At the MS2 level, wurtzite SiGe (space group P63mc) shows a conventional cell volume (4 atoms) of 85.53 Å³ and a volume per atom of 21.38 Å³.

According to PET-OMAD-S (machine-learned potential), rock-salt MgO has a conventional cell volume of 75.06 Å³, a number of formula units Z of 4 and a volume per atom of 9.382 Å³.

According to r²SCAN, rhombohedral Rb2TaTe3O12 (space group R-3m) has a conventional cell volume (hexagonal axes, Z = 3) of 824.6 Å³.

At the PET-MAD-S 1.6+D3(BJ) (machine-learned potential) level, rhombohedral Ga2TeS (space group R3m) shows a conventional cell volume (hexagonal axes) of 307.8 Å³ and a number of formula units Z of 3.

According to OFR2, tetragonal BaSr2Mg (space group P4/mmm) has a conventional cell volume of 189.0 Å³, a number of formula units Z of 1 and a volume per atom of 47.26 Å³.

At the r²SCAN level, rhombohedral K2Sn2O3 shows a conventional cell volume (hexagonal axes) of 446.7 Å³ and a number of atoms in the cell of 21.

According to MACE-MPA-0 (machine-learned potential), orthorhombic HfZr3O8 (space group Immm) has a conventional cell volume of 316.4 Å³ and a number of formula units Z of 2.

At the DFT-LDA level, tetragonal Mo (space group I4/mmm) shows a conventional cell volume of 30.58 Å³ and a number of atoms in the cell of 2.

According to DFT-LDA, rhombohedral GeSc2Te4 (space group R-3m) has a conventional cell volume (hexagonal axes, Z = 3) of 577.7 Å³.

At the r²SCAN+rVV10 level, trigonal La2O2Se (space group P-3m1) shows a conventional cell volume (5 atoms) of 103.0 Å³ and a volume per atom of 20.59 Å³.

According to GGA-PBE, sulvanite-type Cu3TaTe4 has a conventional cell volume (Z = 1) of 216.2 Å³.

According to r²SCAN+rVV10, Mo2CrRuN4 (space group P3m1) has a conventional cell volume (8 atoms) of 75.20 Å³.

At the HSE level, trigonal LiAuAt2 (space group P3m1) shows a conventional cell volume (4 atoms) of 147.0 Å³.

According to r²SCAN+rVV10, BiScSe3 (space group Pnma) has a conventional cell volume (20 atoms) of 530.0 Å³.

According to HSE06+D3(BJ), Ti2SnPtSe8 (space group P2/m) has a conventional cell volume of 258.1 Å³ and a number of atoms in the cell of 12.

According to PW91, wurtzite ZnO (space group P63mc) has a conventional cell volume of 49.39 Å³, a number of atoms in the cell of 4 and a volume per atom of 12.35 Å³.

According to r²SCAN, monoclinic Ta4CN3 (space group C2) has a conventional cell volume of 174.7 Å³, a number of atoms in the cell of 16 and a volume per atom of 10.92 Å³.

According to PET-OMat-S (machine-learned potential), tetragonal KCuWN2 (space group P-4m2) has a conventional cell volume of 85.03 Å³ and a number of formula units Z of 1.

At the GFN1-xTB (tight binding) level, monoclinic Al3P2As (space group Cm) shows a conventional cell volume (24 atoms) of 514.4 Å³.

At the revTPSS level, tetragonal RuAl2 (space group I4/mmm) shows a conventional cell volume (Z = 2) of 82.26 Å³ and a volume per atom of 13.71 Å³.

According to GGA-PBEsol, tetragonal LaCoIn2Bi (space group P4/mmm) has a conventional cell volume (Z = 1) of 124.1 Å³.

According to MACE-MPA-0 (machine-learned potential), tetragonal ScPt2Ga (space group P4/mmm) has a conventional cell volume of 65.74 Å³, a number of atoms in the cell of 4 and a volume per atom of 16.43 Å³.

According to r²SCAN, tetragonal RuIr3 (space group I4/mmm) has a conventional cell volume (8 atoms) of 112.2 Å³.

According to r²SCAN, orthorhombic TiNb3In10 (space group Amm2) has a conventional cell volume of 605.6 Å³ and a number of formula units Z of 2.